niobium(III) nitride (NbN) in Pm$\bar{3}$m, no. 221 / PBEsol+DMFT / Sommerfeld constant 4.616 mJ/(mol K²) [experiment: NbN (phase not stated): Sommerfeld coefficient 2.6 mJ/(mol K²) (low-temperature specific heat)]
Sc$_{2}$PdAg in Fm$\bar{3}$m, no. 225 / PBEsol+DMFT / Sommerfeld constant 7.356 mJ/(mol K²)
La$_{2}$NiGaC in P4/mmm, no. 123 / PBEsol+DMFT / Sommerfeld constant 11.480 mJ/(mol K²)
TiVAl$_{2}$(110) slab in P4/mmm, no. 123, 3.8-Å-thick slab / PBEsol+DMFT / Sommerfeld constant 38.996 mJ/(mol K²)
Mn$_{6}$PtPd in Fm$\bar{3}$m, no. 225 / PBEsol+DMFT / Sommerfeld constant 125.60 mJ/(mol K²)
FeIr$_{2}$Al$_{4}$ in I4/mmm, no. 139 / PBEsol+DMFT / Sommerfeld constant 7.021 mJ/(mol K²)
Mn$_{2}$C in Pnnm, no. 58, -0.8% [010] uniaxial strain / PBEsol+DMFT / Sommerfeld constant 21.075 mJ/(mol K²)
dicobalt nitride (Co2N) in Pnnm, no. 58 / PBEsol+DMFT / Sommerfeld constant 14.898 mJ/(mol K²)